First-principles data

hexagonal CaLa4O13Si3 (space group P6_3, No. 173) by r2SCAN meta-GGA (remark: signs depend on the cell's orientation) -> nonlinear optical coefficient d33 -0.92 pm/V, nonlinear optical coefficient d31 0.49 pm/V
trigonal ordered Mg0.5Hg0.5S (space group P3m1, No. 156) by r2SCAN meta-GGA (remark: signs depend on the cell's orientation) -> nonlinear optical coefficient d22 -25.3 pm/V, nonlinear optical coefficient d33 -17.6 pm/V, nonlinear optical coefficient d31 -1.01 pm/V